Calculated properties

crystal  symmetry  theory  remark  result
Ti3TaO2  P-6m2  r²SCAN  -  net magnetic moment per formula unit 0.00 μB
Li1 N3 Ta2  P63/mcm  r²SCAN  -  net magnetic moment 0.00 μB per formula unit
As1 O4 V1  I41md  r2SCAN+rVV10  -  magnetic moment 0.00 μB/formula unit
Mn2PAs  Pmc21  AM05  another spin order may be lower  net magnetic moment per formula unit 2.96 μB
Cu3 Lu1 O12 V4  Im-3  mTASK  another spin order may be lower  magnetic moment 2.0 μB/formula unit
BaSr3Ti4O12  I4mm  HSE06  -  magnetic moment 0.00 μB per formula unit
diindium monoxide  P-3m1  r²SCAN  -  magnetic moment per formula unit 0.00 μB
Ir1 Li6 Na1 O6  C2/m  r²SCAN  -  net magnetic moment 0.00 μB/formula unit
SnSe  P63mc  HSE06  -  total magnetic moment per formula unit 0.00 μB
F6 Mo1 Na2  P-31m  HSE06  -  magnetic moment 2.00 μB per formula unit
F5 O1 Sr1 Ta1  Pmmn  r²SCAN  -  magnetic moment 0.00 μB per formula unit
Ag2 Ca1 Hf1 O4  C2/c  r²SCAN  -  magnetic moment 0.00 μB/formula unit
Ba1 Cu1 N4 Pu2  Cmcm  r²SCAN  -  magnetic moment 7.00 μB/formula unit
beta-silver monoiodide  P63mc  r2SCAN+rVV10  -  total spin moment per formula unit 0.00 μB
L12 Pt3Fe  Pm-3m  LDA  not the ground state  total spin moment 4.01 μB/formula unit
LaPt2Sn  P63/mmc  r²SCAN  -  magnetic moment 0.00 μB/formula unit
NbV  Pm-3m  PBE+SOC  doubtful  net moment per formula unit 0.00 μB
Hf1 Rh2 Si1  Cmcm  r²SCAN  -  total magnetic moment 0.00 μB per formula unit
Al2 O6 W1  P-31m  r²SCAN  -  magnetic moment per formula unit 0.00 μB
TiAl3-type Pd3In  -  r²SCAN  -  total spin moment per formula unit 0.00 μB
Al3 Co8 In3 Mn2  Pm  r²SCAN  another spin order may be lower  net moment 12.63 μB per formula unit
Li1 O12 Te3 V1  P2  r²SCAN  -  magnetic moment 0.02 μB/formula unit
Au2SbP2  C2/m  r²SCAN  -  magnetic moment 0.00 μB/formula unit
GdNi3In6  Pmmn  PBE+U  another spin order may be lower  magnetic moment 7.21 μB per formula unit